DFT results

With HSE06, we obtain for Hf9In2Ga25 [Imm2] (middle pair) (remark: doubtful: it includes the strain energy of another functional's geometry) an energy of the pair relative to the two isolated defects of -0.055 eV.

With MACE-MPA-0+D3(BJ) (machine-learned potential), we obtain for B1 Ba4 O7 [P1] (two solute atoms near each other) (remark: doubtful) an energy of the pair relative to the two isolated defects of 5.678 eV.

Calculations on AlGe9Si2 [P-1] (far pair) with PBEsol (remark: doubtful) yield an energy of the pair relative to the two isolated defects of 0.070 eV.